Simulation summary

SCAN predicts that rhombohedral NbP2Zr (R3m, rhombohedral) has a cell volume V (hexagonal axes) of 206.7 Å³, a number of formula units Z of 3 and a volume per atom of 17.22 Å³.
r2SCAN meta-GGA gives Cu5In (Cmmm) a unit cell volume of 156.5 Å³, a number of atoms in the cell of 12 and a volume per atom of 13.04 Å³.
DFT (PBEsol) gives rock-salt OZn a cell volume (8 atoms) of 78.09 Å³.
DFT-LDA gives orthorhombic PbSe (Cmcm, orthorhombic) a cell volume (Z = 4) of 212.6 Å³ and a volume per atom of 26.58 Å³.